First-principles data

| Crystal | Functional | Unit cell volume (Z = 8) [Å³] | Volume per atom [Å³] |
|---|---|---|---|
| suolunite (Ca2Si2O5(OH)2·H2O) | r²SCAN | 1312 | 10.25 |